With OFR2, we obtain for VRbBr₃ (#194) (remark: other calculations of this phase find no net moment) a net moment of 3.0 μB per formula unit.
Calculations on ZrBaTeO₆ (#163) with r²SCAN yield a magnetic moment of 0.00 μB per formula unit.
Calculations on RuTlRb₂Cl₆ (#87) with r2SCAN+rVV10 yield a net moment per formula unit of 0.00 μB.
With PBEsol, we obtain for L10 NiPd a magnetic moment of 1.03 μB/formula unit.
With SCAN, we obtain for RhNa₂ (#225) (remark: another spin order may be lower) a total spin moment per formula unit of 1.06 μB.
Calculations on SrCu (Pm-3m) with r2SCAN+rVV10 yield a total magnetic moment per formula unit of 0.00 μB.
Calculations on Li3Mn4Co5Sb4 (P-43m) with r²SCAN yield a magnetic moment of 18.27 μB/formula unit.
With r²SCAN, we obtain for AlPd₂Ge (#225) a net magnetic moment of 0.00 μB/formula unit.
Calculations on ScNiTlF₆ (#149) with r²SCAN (remark: another spin order may be lower) yield a magnetic moment of 2.00 μB/formula unit.
With r²SCAN, we obtain for Fe18C5 (P312) a net moment of 43.75 μB/formula unit.
Calculations on Al₄PtIrNi₈Ti₂ (#47) with r²SCAN yield a magnetic moment of 0.00 μB/formula unit.
Calculations on perovskite dysprosium orthoferrite with HSE06+D3 (remark: in its own antiferromagnetic order; 4f moments left out) yield a net magnetic moment of 0.00 μB per formula unit.
Calculations on Ba3Ag2S4 (C2/c) with r²SCAN yield a net magnetic moment of 0.00 μB per formula unit.
With optB86b-vdW, we obtain for MoOBr2 (C2/m) a total magnetic moment of 0.00 μB/formula unit.
With r²SCAN, we obtain for Ba₃NF₃ (#11) a net magnetic moment per formula unit of 0.00 μB.
With r²SCAN, we obtain for Ag₂CoRb₃H₉ (#166) a net moment of 0.97 μB per formula unit.
Calculations on La₂NaSbO₆ (#14) with PBE yield a net moment per formula unit of 0.00 μB.
Calculations on CaB₂O₂S₂ (#148) with r²SCAN yield a net moment per formula unit of 0.00 μB.
Calculations on NaCs₃Te₂ (#63) with r²SCAN yield a net magnetic moment per formula unit of 0.00 μB.
With r²SCAN, we obtain for orthorhombic BTO a magnetic moment of 0.00 μB per formula unit.
Calculations on VSnS4 (P2/c) with HISS (remark: another spin order may be lower) yield a net magnetic moment of 1.00 μB per formula unit.
Calculations on Pd₃S₂ (#155) with r²SCAN yield a magnetic moment per formula unit of 0.00 μB.
Calculations on PoTeSe (#19) with rev-vdW-DF2 yield a total spin moment of 0.00 μB/formula unit.
With HSE06, we obtain for BeCO3 (P21) a magnetic moment of 0.00 μB per formula unit.
With r2SCAN+D3(BJ)-ATM, we obtain for V₂NbO₆ (#164) (remark: another spin order may be lower) a magnetic moment per formula unit of 3.00 μB.
Calculations on Sn3GeTe4 (R3m) with r2SCAN+rVV10 yield a net magnetic moment of 0.00 μB/formula unit.
Calculations on KPtAs (P213) with r²SCAN yield a net moment per formula unit of 0.00 μB.
Calculations on CrMoSb₄ (#8) with r²SCAN yield a net moment of 0.00 μB per formula unit.
With r²SCAN, we obtain for OsCrSr₂O₅ (#107) a magnetic moment of 0.00 μB/formula unit.
Calculations on La2FeAlO6 (R-3) with r²SCAN yield a total spin moment per formula unit of 0.00 μB.
With r2SCAN+rVV10, we obtain for Bi₃Sr₂Sb₃ (#99) a net magnetic moment of 0.00 μB per formula unit.
With WC, we obtain for PrAlH6 (R-3m) (remark: other calculations of this phase find no net moment) a magnetic moment of 2.0 μB/formula unit.